DFT results

We ran r2SCAN on La$_2$Cu$_4$AuSi$_3$ (P-4m2) and found that its V$_{zz}$ at the La nucleus is -3.64 ×10²¹ V/m², its EFG asymmetry parameter η at the La site is 0.76, its modulus of the lanthanum nuclear quadrupole coupling e²Qq/h is 18.1 MHz and its highest NQR transition frequency for La is 3.64 MHz.
We ran HSE06 on TlSe-type InGaTe2 (I4/mcm) and found that its calculated minimum direct band gap is 0.23 eV.
When the Pb (110)/1L-MoSi$_2$N$_4$ junction is calculated with r²SCAN+rVV10 with HSE06 band edges (remark: this method failed a lab check: a barrier's change between two contacts, against spectra), the n-type barrier height is 0.0966 eV and the p-type barrier height is 2.28 eV.
When La$_2$Te$_5$ (Cmcm) is calculated with r²SCAN+rVV10, the modulus of rigidity (G) is 24.9 GPa, the modulus of elasticity is 63.4 GPa, the Poisson ratio is 0.27, the density is 6.77 g/cm³, the bulk modulus −V(∂P/∂V) is 44.1 GPa and the Ranganathan–Ostoja-Starzewski anisotropy index is 0.93.
When SrSbS$_2$F (P-1) is calculated with r²SCAN+rVV10, the stiffness matrix element C$_{11}$ is 91.9 GPa, the stiffness matrix element C$_{12}$ is 12.2 GPa, the stiffness matrix element C$_{13}$ is 20.8 GPa, the stiffness matrix element C$_{22}$ is 71.3 GPa, the stiffness matrix element C$_{23}$ is 19.0 GPa and the stiffness matrix element C$_{33}$ is 43.8 GPa.
We ran r²SCAN+U on ZnMn$_3$O$_7$ (R-3) and found that its bulk modulus divided by modulus of rigidity is 2.24, its v$_l$ is 6.16 km/s, its transverse elastic wave velocity v$_t$ is 3.26 km/s, its average sound velocity is 3.64 km/s, its characteristic Debye temperature Θ is 493 K and its lower limit of lattice thermal conductivity is 1.5 W/m·K.
When CuScSn$_2$Se$_5$ (Cmc2$_1$) is calculated with r²SCAN+rVV10, the ΔE$_f$ is -0.73 eV atom⁻¹.
We ran r2SCAN on TiNbNi14 (P4/mmm) and found that its modulus of the niobium nuclear quadrupole coupling e²Qq/h is 4.90 MHz and its highest NQR transition frequency for Nb is 0.816 MHz.
We ran PBEsol on K$_5$CuO$_2$Te (P4/mmm) (remark: without LO-TO splitting) and found that its ω$_{max}$(Γ) is 627 cm⁻¹.
When ScSbF6 (Pna21) is calculated with r2SCAN, the atomic volume is 15.7 Å^3/atom.
When a (101)-oriented Sr$_2$ZrO$_4$ surface (Pbam) (top layer O, then O and Sr, from the bulk band edges) is calculated with HSE06, the VBM depth below vacuum is 5.32 eV.
When Y2Rh3IrGa4 (P-4m2) is calculated with r2SCAN, the L* (CIELAB colour) is 78, the CIELAB red-green coordinate a* is 1, the b* (CIELAB color) is -2 and the C*$_{ab}$ is 2.
We ran r2SCAN on Al8Si15As9 (P-4m2) and found that its bulk modulus is 83 GPa.
When zinc tungstate (P2/c) is calculated with a learned potential, on slabs that it relaxed and DFT didn't, the area-weighted surface energy of the Wulff shape (MLIP-relaxed slabs, no DFT relaxation) is 0.83 J/m2, the relative area of the predominant {hkl} family on the equilibrium crystal shape (ECS), from MLIP-optimized slabs without DFT reoptimization is 28 %, the equilibrium morphology flatness from MLFF-optimised slabs without DFT re-optimisation is 1.59, the Wulff shape elongation (MLIP-relaxed slabs, no DFT relaxation) is 1.09 and the sphericity of the equilibrium crystal shape from slabs relaxed with a machine-learning potential rather than DFT is 0.90.
We ran r²SCAN+rVV10 with HSE06 band edges on the point defect Se$_{\mathrm{W}}$ in 2H-tungsten diselenide (at the defect's most favorable μ limit) and found that its formation energy E$_f$ of the defect with charge +2 for a Fermi level at the top of the valence band is 3.43 eV, its formation energy E$_f$ of the defect with charge 0 for a Fermi level at the top of the valence band is 3.06 eV, its formation energy E$_f$ of the defect with charge -1 for a Fermi level at the top of the valence band is 3.90 eV and its formation energy E$_f$ of the defect with charge -2 for a Fermi level at the top of the valence band is 5.37 eV.
When Ga$_2$AlBN$_4$ (P-42m) is calculated with PBEsol, the atomic volume is 9.6 Å^3/atom.
We ran r²SCAN+rVV10 on Mg-terminated KMgF$_3$ (001) covered by CuAu (101) (remark: this method failed a lab check: a work of adhesion's change between two substrates) and found that its work of separation is 0.52 J/m2, its effective work of adhesion min(W$_{sep}$, 2γ_metal) is 0.52 J/m2 and its contact angle is 129 degrees.
We ran r2SCAN on a (001)-oriented Cu$_3$FeS$_4$ surface (I-42m) (top layer half a layer of Cu, then 2 S) and found that its E$_{surf}$ is 0.62 J/m2.
We ran r²SCAN+rVV10 on Sr$_4$Rh (Cmce) and found that its V$_{zz}$ at the Rh nucleus is 2.47 ×10²¹ V/m² and its EFG asymmetry parameter η at the Rh site is 0.06.
When nickel monosilicide (Pmmn) (for T = 600 K) is calculated with r2SCAN (remark: metallic, and in good metals electrons carry most of the heat; by r2SCAN, their part is 76 W/(m K) at 300 K; the lattice part leaves out scattering by electrons, so may be too high), the intragrain lattice thermal conductivity along a for a grain size of 100 nm is 4.5 W/m·K, the κ$_L$ ∥ b (within one 100 nm grain) is 5.2 W/m·K and the c-axis κ$_{ph}$ within one 100 nm crystallite is 6.4 W/m·K.
We ran r2SCAN on MgNbPtCu (F-43m) and found that its Mg–Pt nearest-neighbor distance is 2.72 Å and its Nb–Cu nearest-neighbor distance is 2.72 Å.
We ran PBEsol on Ca$_2$AuGa (Fm-3m) and found that its min. optical phonon freq. at Γ (imag. as negative) is 67.50 cm⁻¹, its electron-phonon interaction constant lambda is 0.433 and its mean free path of electrons at 300 K is 7.484 nm.
When Ag$_7$Au$_3$Sb (P3m1) is calculated with r2SCAN, the atomic volume is 19.0 Å^3/atom.
We ran r²SCAN with HSE06 band edges on the point defect N$_{\mathrm{O}}$ in Hf$_2$ON$_2$ (P1) (Wyckoff position 1a (0.24, 0.78, 0.74)) (remark: further charges may be stable) and found that its (1-/0) thermodynamic transition level above the valence band edge is 0.41 eV and its (1-/0) thermodynamic transition level below the conduction band edge is 2.75 eV.
When ordered GaTe$_{0.25}$Se$_{0.75}$ (P6$_3$mc) is calculated with LDA, the CBM effective mass is 0.07 m_e.
When TiMoPt$_2$ (Pmmn) is calculated with r2SCAN, the max. atomic moment is 0.72 Bohr magnetons, the μ$_{0M}$ is 0.00 T, the magnitude of the spin polarisation P at the Fermi energy is 0.00 % and the lowest energy among non-FM spin configurations, referenced to FM is -27 meV per magnetic atom.
When ZnSb (100) [Pbca] deposited on Sr$_3$Ti$_2$O$_7$ (001) [I4/mmm] is calculated with r²SCAN+rVV10, the work of separation is 0.41 J/m2, the minimum interfacial distance is 2.14 Å and the interface dipole barrier is 2.13 eV.
When InSbS (C2/m) is calculated with r²SCAN+rVV10, the percent change in lattice parameter a per 1% change in volume is 0.39, the percentage b-axis strain at 1% volumetric strain is 0.11 and the relative change in cell parameter c (%) for a relative volume change of 1% is 0.41.
We ran r2SCAN on LiMgPd$_2$Al$_2$ (P-3m1) and found that its ρλ along the worst axis is 13.8 ×10⁻¹⁶ Ω m².
When D022 MoNi$_3$ is calculated with r2SCAN, the min. optical phonon freq. at Γ (imag. as negative) is 195.0 cm⁻¹.
When Co(C$_{10}$H$_8$N$_2$)(C$_2$O$_4$) (C2) is calculated with HSE06, the calculated E$_g$ is 3.12 eV.
When CaSnC$_2$O$_6$ (R-3) (-1.5% (0001) biaxial strain) is calculated with LDA, the CBM effective mass is 1.06 m_e.